DFT results

BaMg2V2O8 in R-3, no. 148 / r2SCAN shifted to the HSE06 gap / refractive index n (λ → ∞) 1.94 / optical permittivity ε_opt 3.78 / refractive index at 589 nm 1.99 / optical anisotropy Δn in the long-wavelength limit 0.050 / birefringence value (Δn) at λ = 589 nm 0.054 / Abbe value 31
chalcopyrite CuInS2 / r²SCAN / shear modulus G 27 GPa / Young's modulus 73 GPa
RbK2AlP2 in Ibam, no. 72 / r2SCAN+rVV10 / hull distance 23 meV atom⁻¹ / cohesive energy 2.86 eV/atom / mass per unit volume 2.35 g/cm³
amorphous Fe-B-Ta (32 at.% B and 6 at.% Ta, balance Fe) / r²SCAN (remark: a learned potential made the glass) / mass density ρm 8.064 g/cm³ / formation energy per atom -0.043 eV/atom
rutile TiO2 in P4_2/mnm, no. 136, Ta_i defect / HSE / (5+/4+) thermodynamic transition level above the valence band edge 3.02 eV / (5+/4+) thermodynamic transition level below the conduction band edge 0.38 eV
GaBi2Te in P4/mmm, no. 123 / r2SCAN+rVV10 / mass per unit volume 8.42 g/cm³ / energy above the convex hull of competing phases 208 meV atom⁻¹ / cohesive energy 2.66 eV/atom / DOS at EF 0.59 per eV per atom
SrMg(SO4)2 in R-3, holes / HSE06 + SOC (remark: The holes are so heavy that they may hop rather than move in bands, which the calculation assumes) / absolute Seebeck coefficient S(T = 900 K) at doping level N = 1e+18 cm⁻³ 922 μV K⁻¹ / absolute Seebeck coefficient S(T = 900 K) at doping level N = 1e+19 cm⁻³ 724 μV K⁻¹ / absolute Seebeck coefficient S(T = 900 K) at doping level N = 1e+20 cm⁻³ 525 μV K⁻¹ / absolute Seebeck coefficient S(T = 900 K) at doping level N = 1e+21 cm⁻³ 328 μV K⁻¹
1T-TiS2 in P-3m1, F on S's site, in the growth that favours it most / r2SCAN+rVV10 with HSE06 band edges / defect formation energy at the valence band maximum (q = +1) 0.06 eV / defect formation energy at the valence band maximum (q = 0) 0.68 eV